First-principles data

AuIn2 on InAlAs2(001)
functional: r2SCAN meta-GGA
interfacial energy γ: 1.01 J/m^2

NbGe2 (space group P6222), dilute Cu solute
functional: r2SCAN meta-GGA
remark: it replaces Ge; with a chemical potential of -0.07 eV for the replaced atom
impurity solution energy relative to its pure element: 0.40 eV

LaCuMgS3 (space group P2_1/m, monoclinic)
functional: r2SCAN meta-GGA
average frequency weighted by the La partial VDOS: 111 1/cm
average frequency weighted by the Cu partial VDOS: 123 1/cm
average frequency weighted by the Mg partial VDOS: 211 1/cm
average frequency weighted by the S partial VDOS: 226 1/cm

Ba2CdTe3 (space group Pnma, orthorhombic)
functional: HSE06 hybrid DFT
computed Eg (direct): 2.17 eV